DFT results

Q: What does DFT-r2SCAN give for an Y3Au4Ga2(0 0 1) slab (space group C2/m, no. 12) (7.7 Å film)?
A: The density of states within about 0.2 eV of the Fermi level is 0.686 states/eV per atom.

Q: What does DFT-HSE06 give for AuAg5Te8 (space group I-4, no. 82)?
A: The calculated widest gap near the Fermi level is 0.377 eV and the calculated gap between filled and empty levels is 0.377 eV.

Task: estimate the DFT-HSE06 result for Pd3Pt2Fe3 (space group R-3m, no. 166) (remark: not the ground state).
Answer: formation energy -0.33 eV per atom

Task: estimate the DFT-r2SCAN result for SrYSi4N7 (space group P63mc).
Answer: shear modulus 112 GPa, Young's modulus 280 GPa, Poisson ratio 0.25, density 4.18 g/cm³, hydrostatic bulk modulus 185 GPa and universal anisotropy index 0.01

Q: What does DFT-r2SCAN give for MgMn2S4 (space group P2/m, no. 10)?
A: The electron mass (along b) is 0.87 m_e and the electron mass (along [10−1]) is 4.1 m_e.

Task: estimate the r2SCAN+rVV10 result for In(101) on Ti-ended Ti5Si3(0001) (Mn5Si3 structure).
Answer: work of separation 2.49 J/m², work of adhesion (at most twice the metal's surface energy) 1.03 J/m², contact angle 0 degrees and spacing 1.53 Å

Task: estimate the DFT-r2SCAN result for Ba3Ni(CN)3 (space group P6_3/m, no. 176).
Answer: sunlight absorbed by an opaque piece 65 %, daylight through a 10 nm film 52 %, width of hyperbolic range 0.32 eV and mean interband ε2 from 800 to 2500 nm 6.8

Q: What does DFT-r2SCAN give for Hf3Tc2Ni (space group P4/mmm)?
A: The bulk modulus is 180 GPa.

Q: What does DFT-r2SCAN give for NbFeB3 (space group Cmcm, no. 63)?
A: The bulk modulus is 254 GPa.

Q: What does r2SCAN+rVV10 give for MgCd3Cl8 (space group R-3m, no. 166)?
A: The energy above hull is 7 meV/atom, the cohesive energy is 2.98 eV/atom and the density is 3.70 g/cm³.

Q: What does r2SCAN + SOC give for conduction electrons in Y2SeS2 (space group Immm, no. 71)?
A: The Seebeck coefficient at 300 K (doping 1e+18 per cm³) is -429 μV/K, the Seebeck coefficient at 300 K (doping 1e+19 per cm³) is -237 μV/K, the Seebeck coefficient at 300 K (doping 1e+20 per cm³) is -87 μV/K and the Seebeck coefficient at 300 K (doping 1e+21 per cm³) is -41 μV/K.

Task: estimate the DFT-r2SCAN result for ZnSeO3 (zinc selenite) (space group Pnma, no. 62).
Answer: rms displacement along one axis at 0 K (Zn) 0.046 Å, rms displacement along one axis at 0 K (Se) 0.036 Å and rms displacement along one axis at 0 K (O) 0.057 Å

Task: estimate the r2SCAN+rVV10 shifted to the HSE06 gap result for Li2PuI6 (space group P-31m, no. 162).
Answer: refractive index at long wavelengths 2.28, electronic permittivity 5.22, refractive index at 589 nm 2.08, birefringence at long wavelengths 0.135, birefringence at 589 nm 0.264 and onset of direct absorption at 1 per μm 1.45 eV

Q: What does r2SCAN+rVV10 with HSE06 band edges give for an Al vacancy defect (Vac_Al) in GaAlTe3 (space group Cc, no. 9) (remark: further charges may be stable)?
A: The transition level above valence band (-1/-2) is 1.01 eV, the transition level below conduction band (-1/-2) is 0.40 eV, the transition level above valence band (-2/-3) is 1.25 eV and the transition level below conduction band (-2/-3) is 0.15 eV.

Task: estimate the DFT-r2SCAN result for NaAu5Zn (space group I-4m2, no. 119).
Answer: reflectance at 589 nm 66.71 %, refractive index at 589 nm 2.404, extinction coefficient at 589 nm 4.159, refractive index at 193 nm 1.011 and extinction coefficient at 193 nm 1.452

Task: estimate the r2SCAN+rVV10 result for Rb2VSe2S (space group C2/m).
Answer: distance to the next valence band 0.95 eV

Task: estimate the DFT-r2SCAN result for ScRuIn5 (space group P4/mmm, no. 123).
Answer: quadrupole coupling size (Ru) 22.0 MHz and highest NQR line (Ru) 6.60 MHz

Task: estimate the r2SCAN+rVV10 result for NaPH2Se2 (space group C2/m, no. 12).
Answer: field gradient Vzz (H) 1.59 ×10²¹ V/m², field gradient's asymmetry (H) 0.02, quadrupole coupling size (H) 0.110 MHz and highest NQR line (H) 0.083 MHz

Task: estimate the DFT-r2SCAN result for a Ga4Al5BiSb6As2(1 0 -6) slab (space group P1, no. 1).
Answer: surface energy 0.61 J/m²

Task: estimate the r2SCAN+D3(BJ) result for neutral Bi on the Ag site (Bi_Ag) in AgBiSBr2 (space group Cmcm, no. 63) (30-atom cell).
Answer: mean outward shift of the defect site's first shell of neighbours 0.189 Å and largest shift of a host atom 0.197 Å

Task: estimate the DFT-r2SCAN result for TaNb2Ir (space group P4_2/mmc, no. 131).
Answer: states at the Fermi level per eV per atom of its element (Ta 5d) 0.37, states at the Fermi level per eV per atom of its element (Nb 4d) 0.50 and states at the Fermi level per eV per atom of its element (Ir 5d) 0.28

Task: estimate the r2SCAN+rVV10 with HSE06 band edges result for a F substitutional on Se (F_Se) in CdIn4P4Se (space group R3m, no. 160) (remark: further charges may be stable).
Answer: transition level above valence band (+1/-1) 1.03 eV and transition level below conduction band (+1/-1) 0.22 eV

Q: What does DFT-r2SCAN give for Zr4O (space group Pm-3m)?
A: The elastic constant (C11) is 195 GPa, the elastic constant (C12) is 98.2 GPa and the elastic constant (C44) is 84.1 GPa.

Q: What does DFT-r2SCAN give for Zr6IrIn2 (space group P-62m, no. 189)?
A: The permittivity at 633 nm (ε1) is 2.0 and the permittivity at 633 nm (ε2) is 19.